formula; space group; functional; result
Y4C2SbP; P-6m2; r2SCAN+rVV10; unit cell volume (8 atoms) 166.7 Å³
NbTa₅Ti₂; #139; DFT (r2SCAN); volume of the conventional unit cell (16 atoms) 285.1 Å³
GaAu₂Ba; #62; DFT (r2SCAN); conventional cell volume (16 atoms) 389.6 Å³
4H-tin disulfide; -; r2SCAN+D3(BJ); "unit-cell volume 137.9 Å³; number of formula units Z 2; volume per atom 22.99 Å³"
SnZnCa₂BaSiO₈; #143; DFT (r2SCAN); "volume of the unit cell 190.5 Å³; number of formula units Z 1"
Ga₂NbHf₃N₂; #156; DFT (r2SCAN); "volume of the unit cell 120.5 Å³; number of atoms in the cell 8"
Cr₂ZnTe₄; #227; r2SCAN+rVV10; "unit cell volume 1459 Å³; number of atoms in the cell 56"
RbNi2Si2; I4/mmm; DFT (PBEsol); "conventional cell volume 200.9 Å³; number of formula units Z 2; volume per atom 20.09 Å³"
Ti₂Na₂Sb₂O; #139; revPBE; "volume of the unit cell 298.8 Å³; number of atoms in the cell 14"
CdNa₂I₄; #65; MACE-MPA-0 (machine-learned potential); unit-cell volume (Z = 2) 539.3 Å³
Pb₅Sn₃Rh₄; #215; DFT (PBEsol); "unit cell volume 273.1 Å³; number of formula units Z 1"
Cd₃Te₂Cl₂; #199; r2SCAN+rVV10; "unit cell volume 794.1 Å³; number of atoms in the cell 28"